First-principles data

LiIrAl2 (Fm-3m), (110) surface / RPBE / adsorption energy of CO by RPBE: -1.37 eV